DFT results

Formula	Space group	Method	Remark	Result	experiment
MnCr5N3	Cm	r2SCAN meta-GGA	-	maximum local moment m_max 3.09 Bohr magnetons; volume magnetization μ0M 0.00 T; absolute DOS spin polarization at EF 0.00 %	-
CrTaO₄	P-42₁m, no. 113	r2SCAN+U	-	maximum local moment m_max 2.45 Bohr magnetons; volume magnetization μ0M 0.00 T; magnetic energy difference ΔE = E_other − EFM (lowest-energy other order) -1 meV per magnetic atom	-
CaNb2S6	P1	r2SCAN meta-GGA	-	maximum local moment m_max 0.29 Bohr magnetons; volume magnetization μ0M 0.00 T; absolute DOS spin polarization at EF 0.00 %; magnetic energy difference ΔE = E_other − EFM (lowest-energy other order) -9 meV per magnetic atom	-
Fe3Co7	R-3m	r2SCAN meta-GGA	-	maximum local moment m_max 3.00 Bohr magnetons; volume magnetization μ0M 2.28 T; absolute DOS spin polarization at EF 68 %; magnetic energy difference ΔE = E_other − EFM (lowest-energy other order) 104 meV per magnetic atom	Fe3Co7 (Im-3m): saturation magnetisation 1.933 T (298 K)
V₆MnSi	Pm-3, no. 200	r2SCAN meta-GGA	-	maximum local moment m_max 2.24 Bohr magnetons; volume magnetization μ0M 0.01 T; absolute DOS spin polarization at EF 3 %; magnetic energy difference ΔE = E_other − EFM (lowest-energy other order) 77 meV per magnetic atom	-
Fe₂WO₆	Pbcn, no. 60	r2SCAN+U	-	maximum local moment m_max 3.80 Bohr magnetons; volume magnetization μ0M 0.00 T; magnetic energy difference ΔE = E_other − EFM (lowest-energy other order) -223.3 meV per magnetic atom	-
TiSO₄	P-42m, no. 111	r2SCAN+U+rVV10	the magnetic order is undecided	maximum local moment m_max 0.39 Bohr magnetons; volume magnetization μ0M 0.03 T; magnetic energy difference ΔE = E_other − EFM (lowest-energy other order) 0.0 meV per magnetic atom	-
Sr₃MnO₄	Pca2₁, no. 29	r2SCAN meta-GGA	-	maximum local moment m_max 3.78 Bohr magnetons; volume magnetization μ0M 0.00 T; magnetic energy difference ΔE = E_other − EFM (lowest-energy other order) -131 meV per magnetic atom	-
Ni₂CrS₄	C2/m, no. 12	r2SCAN meta-GGA	-	maximum local moment m_max 2.57 Bohr magnetons; volume magnetization μ0M 0.00 T; absolute DOS spin polarization at EF 0.00 %	-
CoSc₂Se₄	Fd-3m, no. 227	r2SCAN+rVV10	-	maximum local moment m_max 2.40 Bohr magnetons; volume magnetization μ0M 0.00 T; magnetic energy difference ΔE = E_other − EFM (lowest-energy other order) -23.9 meV per magnetic atom	-
BaY4Ga4	Pmmn	r2SCAN+rVV10	the magnetic order is undecided	maximum local moment m_max 0.11 Bohr magnetons; volume magnetization μ0M 0.04 T; absolute DOS spin polarization at EF 43 %	-
MnFeGe₂	Cmmm, no. 65	r2SCAN meta-GGA	-	maximum local moment m_max 2.47 Bohr magnetons; volume magnetization μ0M 0.00 T; absolute DOS spin polarization at EF 5 %; magnetic energy difference ΔE = E_other − EFM (lowest-energy other order) -28 meV per magnetic atom	-
YFe₂Al₂B	P4/mmm, no. 123	r2SCAN meta-GGA	-	maximum local moment m_max 1.80 Bohr magnetons; volume magnetization μ0M 0.00 T; absolute DOS spin polarization at EF 0.00 %; magnetic energy difference ΔE = E_other − EFM (lowest-energy other order) -59 meV per magnetic atom	-
Fe₂Si₃	P-4c2, no. 116	r2SCAN meta-GGA	-	maximum local moment m_max 0.56 Bohr magnetons; volume magnetization μ0M 0.00 T; magnetic energy difference ΔE = E_other − EFM (lowest-energy other order) -1.6 meV per magnetic atom	-
Co₂Mn₅O₈	P2₁, no. 4	r2SCAN+U	-	maximum local moment m_max 3.97 Bohr magnetons; volume magnetization μ0M 0.41 T; magnetic energy difference ΔE = E_other − EFM (lowest-energy other order) -89 meV per magnetic atom	-